Crystal, Symmetry, System, Functional, Result
Ga2ZnSiN4, I-4, -, HSE, magnetic moment per atom 0.00 μB per atom
CsOH·2H2O, Pca21, "Sr-on-Cs substitution (Sr_Cs), Wyckoff site 4a, (x, y, z) = (0.15, 0.4, 0.39), atomic chemical potentials minimizing the defect formation energy", r2SCAN with HSE06 band edges, ΔH_f (E_F = E_VBM + E_g/2) 1.04 eV
francisite-type YCu3O8Se2Cl, -, -, r2SCAN+U, calculated band gap 1.79 eV
ScCuRb2Br6, Fm-3m, -, r2SCAN+rVV10, highest nuclear quadrupole resonance frequency of bromine 67.8 MHz
β-CrAsO4, -, -, HSE, calculated band gap 3.86 eV
VCrSrO5, C2/c, T/K = 300, r2SCAN+U, κ_lat 4.3 W/m·K; isotopically pure lattice thermal conductivity 4.3 W/m·K; lattice thermal conductivity κ_L for 100 nm grains 3.4 W/m·K; phononic thermal diffusivity 1.8 mm²/s; isochoric heat capacity per unit volume 2.42 MJ/(m³ K); C_v-weighted anharmonic phonon linewidth as % of frequency 2.1
La2TiN3, C2/c, -, r²SCAN, N 2p orbital occupancy per atom 4.0; occupied N 2p band center relative to the Fermi level -3.74 eV
Y2OS, P4/nmm, -, r²SCAN, "L* 67; CIELAB a* 6; yellowness (b*) -7; CIE 1976 a,b chroma 10"